First-principles data

vanadium cobalt nitride (V$_4$Co$_2$N) (No. 227) / r²SCAN / E$_{hull}$: 3 meV per atom / cohesive energy E$_c$: 5.26 eV/atom / density of states at the Fermi energy: 0.70 per eV per atom / unrenormalised electronic heat capacity coefficient: 11.62 mJ/(mol K²) / volumetric mass density: 7.13 g/cc
intermetallic Y$_2$AuZn$_5$ (No. 63) / r²SCAN / E$_{hull}$: 17 meV per atom / cohesive energy E$_c$: 2.87 eV/atom / density of states at the Fermi energy: 0.48 per eV per atom / unrenormalised electronic heat capacity coefficient: 9.12 mJ/(mol K²) / volumetric mass density: 7.75 g/cc / energy of formation including the spin-orbit interaction: -0.506 eV/atom